r2SCAN predicts that tetragonal Sn12YLa3 [P4/mmm] has an energy above hull of 20 meV/atom, a cohesive energy of 3.96 eV/atom, a states at Fermi level of 0.64 per eV per atom, an unenhanced Sommerfeld coefficient of 24.2 mJ/(mol K²), a density of 7.37 g/cm³ and a formation energy with spin-orbit coupling of -0.521 eV/atom.

PBEsol+DMFT gives Ta3Ru [Fm-3m] an electronic heat capacity coefficient γ of 4.804 mJ/(mol K²).

PBEsol+DMFT predicts that the orthorhombic TiWNb2O8(100) surface [Cmmm] (6.8 Å slab) has an electronic heat capacity coefficient γ of 22.67 mJ/(mol K²).

r2SCAN predicts that cubic Zn7MgSe8 [F-43m] has a vibrational entropy (50 K) of 74 J/(mol K), a vibrational entropy (100 K) of 208 J/(mol K), a vibrational entropy (200 K) of 424 J/(mol K), a vibrational entropy (298 K) of 571 J/(mol K), a vibrational entropy (600 K) of 842 J/(mol K) and a vibrational entropy (1000 K) of 1043 J/(mol K).

PBEsol+DMFT predicts that rhombohedral InPd5 [R32] (same cell size and shape as Ag5In) has an electronic heat capacity coefficient γ of 7.716 mJ/(mol K²).

r2SCAN predicts that orthorhombic SnGa2Pt2RhY3 [Amm2] has an energy above hull of 22 meV/atom, a cohesive energy of 5.34 eV/atom, a states at Fermi level of 0.66 per eV per atom, an unenhanced Sommerfeld coefficient of 14.04 mJ/(mol K²), a density of 9.37 g/cm³ and a formation energy with spin-orbit coupling of -1.096 eV/atom.

r2SCAN predicts that monoclinic SnCuF6 [C2/c] has an isochoric heat capacity (50 K) of 34.4 J/(mol K), an isochoric heat capacity (100 K) of 84.0 J/(mol K), an isochoric heat capacity (200 K) of 140.8 J/(mol K), an isochoric heat capacity (298 K) of 166.4 J/(mol K), an isochoric heat capacity (600 K) of 189.6 J/(mol K) and an isochoric heat capacity (1000 K) of 196.0 J/(mol K).

r2SCAN gives orthorhombic Al4Ni2ScCa [Amm2] an energy above hull of 38 meV/atom, a cohesive energy of 4.28 eV/atom, a states at Fermi level of 0.49 per eV per atom, an unenhanced Sommerfeld coefficient of 9.20 mJ/(mol K²) and a density of 3.80 g/cm³.

r2SCAN predicts that monoclinic Ti2HfSe4 [C2/m] has an energy above hull of 40 meV/atom, a cohesive energy of 5.05 eV/atom, a states at Fermi level of 0.35 per eV per atom, an unenhanced Sommerfeld coefficient of 5.81 mJ/(mol K²), a density of 6.64 g/cm³ and a formation energy with spin-orbit coupling of -1.356 eV/atom.

r2SCAN predicts that tetragonal Sn3Ir4ScSr2 [P-4m2] has an energy above hull of 51 meV/atom, a cohesive energy of 5.22 eV/atom, a states at Fermi level of 0.42 per eV per atom, an unenhanced Sommerfeld coefficient of 9.8 mJ/(mol K²), a density of 10.12 g/cm³ and a formation energy with spin-orbit coupling of -0.608 eV/atom.

r2SCAN+rVV10 gives trigonal BiPt2Te [P-3m1] an energy above hull of 91 meV/atom, a cohesive energy of 4.55 eV/atom, a states at Fermi level of 0.47 per eV per atom, an unenhanced Sommerfeld coefficient of 4.40 mJ/(mol K²), a density of 12.85 g/cm³ and a formation energy with spin-orbit coupling of -0.150 eV/atom.

PBEsol+DMFT predicts that orthorhombic Ni2Si [Pmmn] has an electronic heat capacity coefficient γ of 3.033 mJ/(mol K²).

r2SCAN+rVV10 gives monoclinic CuBiCsTe3 [P2_1/m] an energy above hull of 59 meV/atom, a cohesive energy of 2.97 eV/atom, a states at Fermi level of 0.48 per eV per atom, an unenhanced Sommerfeld coefficient of 6.72 mJ/(mol K²), a density of 5.96 g/cm³ and a formation energy with spin-orbit coupling of -0.436 eV/atom.

r2SCAN gives tetragonal Pt9MgSb2 [P4/mmm] an energy above hull of 59 meV/atom, a cohesive energy of 5.17 eV/atom, a states at Fermi level of 0.37 per eV per atom, an unenhanced Sommerfeld coefficient of 10.6 mJ/(mol K²), a density of 17.36 g/cm³ and a formation energy with spin-orbit coupling of -0.306 eV/atom.

r2SCAN+rVV10 gives glassy Li–P–S (37.5 at.% Li, 12.5 at.% P and 50 at.% S) (remark: a learned potential made the glass) a vibrational entropy at 300 K of 3.09 k_B per atom and a zero-point energy of 49.8 meV/atom.

r2SCAN gives tetragonal Zn2AuZr3 [P4/mmm] an energy above hull of 48 meV/atom, a cohesive energy of 4.27 eV/atom, a states at Fermi level of 0.72 per eV per atom, an unenhanced Sommerfeld coefficient of 10.26 mJ/(mol K²), a density of 8.82 g/cm³ and a formation energy with spin-orbit coupling of -0.378 eV/atom.